Computed values

| formula | space group | functional | result |
|---|---|---|---|
| tetragonal As1 Ce1 N1 Zn1 | P4/nmm | r2SCAN+rVV10 | unit-cell volume (Z = 2) 140.8 Å³ |
| hexagonal BaCl2 | - | PET-OMat-S (machine-learned potential) | volume of the unit cell 273.5 Å³; number of formula units Z 3; volume per atom 30.39 Å³ |
| BaSrSnS4 | Ama2 | MACE-MPA-0 (machine-learned potential) | volume of the unit cell (28 atoms) 827.2 Å³; volume per atom 29.54 Å³ |
| hexagonal Ir3 Y1 | P63/mmc | r2SCAN | conventional cell volume 420.2 Å³; number of formula units Z 6; volume per atom 17.51 Å³ |
| LuRhAl | Pnma | r2SCAN | conventional cell volume (Z = 4) 217.8 Å³ |
| monoclinic Cd2 Hg2 Se5 Zn1 | Cm | LDA | unit cell volume 532.8 Å³; number of atoms in the cell 20; volume per atom 26.64 Å³ |
| orthorhombic Ag2 Cd1 In2 S5 | C2221 | r2SCAN | volume of the conventional unit cell 990.4 Å³; number of formula units Z 4 |
| SnO2 | R32 | rigid-ion Morse (force field) | volume of the conventional unit cell (hexagonal axes) 783.8 Å³; number of atoms in the cell 27 |